First-principles data

Within GGA-PBEsol, Co₂Mo (space group Immm) is found to have a minimum optical phonon frequency ω_min at the Γ point (imaginary modes negative) of 150.0 1/cm.
Within GGA-PBEsol, Pt₂CaBP (space group I4mm) is found to have a minimum optical phonon frequency ω_min at the Γ point (imaginary modes negative) of 25.06 1/cm.
Within GGA-PBEsol, NiPrB₂ (space group Amm2) (in the unit cell of PrNiC₂) is found to have a minimum optical phonon frequency ω_min at the Γ point (imaginary modes negative) of 123.6 1/cm.
In5As3SO2 (space group Pmm2) (-1.6% uniaxial strain along [100]) was studied in GGA-PBEsol, where its minimum optical phonon frequency ω_min at the Γ point (imaginary modes negative) equals -32.54 1/cm.
Within r²SCAN, Pd₃Pt₄Si (space group I4/mmm) is found to have a minimum optical phonon frequency ω_min at the Γ point (imaginary modes negative) of 70.07 1/cm.
Within HSE, PbAuCs₂F₆ (space group Fm-3m) is found to have a minimum optical phonon frequency ω_min at the Γ point (imaginary modes negative) of 51.99 1/cm.
CaY2O4 (space group Cmcm) was studied in r²SCAN, where its minimum optical phonon frequency ω_min at the Γ point (imaginary modes negative) equals 33.11 1/cm, its orientationally averaged electronic relative permittivity εr,∞ equals 3.845 and its long-wavelength index of refraction (isotropic average) equals 1.961.
Within HSE, BaPdSnSi2 (space group I4mm) (+4.5% shear strain between [001] and [110]) is found to have a minimum optical phonon frequency ω_min at the Γ point (imaginary modes negative) of 85.91 1/cm.